Computed values

monoclinic Tl₂Ni₂US₄ [C2/m, monoclinic] / r2SCAN / site moments (Ni) 0.79 μB / site moments (U) -1.80 μB
monoclinic MgSbF₅(010) [C2/c, monoclinic] / r2SCAN+rVV10 / surface ionization energy 7.73 eV
KInBr3 [P-3] / r2SCAN+rVV10 / shear modulus 7.7 GPa / Young's modulus 20.0 GPa / Poisson ratio 0.30 / density 3.92 g/cm³ / hydrostatic bulk modulus 17.0 GPa / universal anisotropy index 0.79
tetragonal Ag₂AuZn₅ [I4/mmm, tetragonal] / r2SCAN / mean Bader charge (Ag) -0.24 e / mean Bader charge (Au) -0.94 e / mean Bader charge (Zn) 0.28 e
tetragonal CrPd₉Sb₂ [P4/mmm, tetragonal] / r2SCAN / log moment slope with log volume 0.50 / hydrostatic bulk modulus 162 GPa
rhombohedral CsGdS₂ [R-3m, rhombohedral], T = 600 K / r2SCAN+rVV10 / frequency below which heat is carried (50%) 47 cm-1 / frequency below which heat is carried (90%) 108 cm-1
ScOCl [Pmmn], F on O's site / r2SCAN+rVV10 with HSE06 band edges (remark: further charges may be stable) / emission width at 300 K (hole capture at charge 0) 0.57 eV
orthorhombic Ba₆SrBi₃F₈ [Pbam, orthorhombic] / r2SCAN+rVV10 / shear modulus 22 GPa / Young's modulus 56 GPa
monoclinic Al₂Se₃ (aluminum selenide) [Cc, monoclinic], aluminum vacancy (V(Al)), Wyckoff position 4a at (0.16, 0.4, 0.49), chemical potentials most favourable to the defect / r2SCAN with HSE06 band edges (remark: further charges may be stable) / formation energy with Fermi level at valence band top (charge -3) 4.80 eV
Mg3Zr2Ti2 [Cmmm] / r2SCAN / field gradient Vzz (Zr) -2.48 ×10²¹ V/m² / field gradient's asymmetry (Zr) 0.71 / quadrupole coupling size (Zr) 10.5 MHz / highest NQR line (Zr) 2.92 MHz / field gradient Vzz (Ti) 0.60 ×10²¹ V/m² / field gradient's asymmetry (Ti) 0.47
MgCdZnS3 [P3m1], -2.4% biaxial strain in the (0001) plane / PBEsol on HSE06 bands with spin–orbit coupling / electron mobility at 300 K (mean over directions) 317.6 cm²/(V s) / electron mobility at 300 K (in the strained plane, on average) 303.7 cm²/(V s) / electron mobility at 300 K (normal to the strained plane) 345.5 cm²/(V s) / hole mobility at 300 K (mean over directions) 16.34 cm²/(V s) / hole mobility at 300 K (in the strained plane, on average) 23.97 cm²/(V s) / hole mobility at 300 K (normal to the strained plane) 1.091 cm²/(V s)
rhombohedral GaAl₂B₂As₅(11-20) [R3m, rhombohedral], 7.5-Å-thick slab / r2SCAN / surface energy 0.60 J/m2
orthorhombic BiCu₃O₂(SeO₃)₂Cl [Pmmn, orthorhombic] / r2SCAN+rVV10 / energy above hull 0.0 meV/atom / cohesive energy 3.94 eV/atom / density 5.50 g/cm³ / formation energy with spin-orbit coupling -0.941 eV/atom; vs lab value: density = 5.42 g/cm³ (francisite, calculated from X-ray cell)
CsNbSBr4 [C2] / r2SCAN / energy of formation -1.37 eV/atom
monoclinic KAcRhO₃ [C2/m, monoclinic] / r2SCAN / calculated band gap 0.00 eV
tetragonal Hf₂ZrRu [P4/mmm, tetragonal] / r2SCAN / interband ε2 (3 eV) 16 / interband ε2 (5 eV) 12